Computed values

- La4Rh3Ge (Pmm2): r²SCAN DOS at the Fermi level 0.54 per eV per atom
- Rb3KI4 (Cmmm), biaxially strained by -3% in the (001) plane: GGA-PBEsol (remark: without LO-TO splitting) highest optical phonon frequency at Γ 118 cm^-1
- Au3Cu7Ga4 (P-1), V_{Cu}^0 (next to 1 Au, 6 Cu and 4 Ga), 28-atom simulation cell: r²SCAN mean outward relaxation of the nearest neighbours around the defect -0.118 angstrom, largest displacement magnitude among host-lattice atoms 1.435 angstrom
- amorphous Sn55Al38Ge7 oxide: r²SCAN (remark: a learned potential made the glass) total dielectric constant (electronic + ionic) 13.046
- Cd3HgSTe3 (Pm), at 3 gigapascals: Stillinger-Weber (force field) lowest optical phonon frequency at Γ (imaginary shown as negative) 45.41 cm^-1
- RbLuO2 (P63/mmc): an estimate of Ce³⁺'s light (r2SCAN+U ΔSCF and a learned potential's force constants, scaled to measurement) estimated Eem (Ce³⁺, 5d→4f) 2.01 eV
- Ba2ScPd4Sb3 (P-4m2): r²SCAN atomic volume 24.2 Å^3/atom
- Li2TlCuCl4 (Cmcm): r²SCAN DOS effective mass md* of the conduction band 2.0 m_0, electron effective density of states (Nc) at 300 K 7e+19 per cm³, energy separation between the two lowest conduction bands 0.06 eV, mh* 1.5 m_0, hole density-of-states effective mass 1.5 m_0, VB effective density of states at 300 K 4.7e+19 per cm³
- SrMgPd2Ga4 (R-3m): r²SCAN hyperbolic bandwidth 0.00 eV, avg. Im ε_inter for λ from 800 to 2500 nm 24
- beta-La2WO6 (P212121), hole transport: HSE (remark: The holes are so heavy that they may hop rather than move in bands, which the calculation assumes) Seebeck coefficient α for a doping density of 1e+18/cm³ at 300 K 727 uV/K, Seebeck coefficient α for a doping density of 1e+19/cm³ at 300 K 528 uV/K, Seebeck coefficient α for a doping density of 1e+20/cm³ at 300 K 329 uV/K, Seebeck coefficient α for a doping density of 1e+21/cm³ at 300 K 124 uV/K
- YGa2 in contact with AlN(0001): r²SCAN specific interface energy γi 1.74 J m⁻²
- Re2BrCl8 (C2/m): r2SCAN+rVV10 calculated E_gap with SO coupling 0.00 eV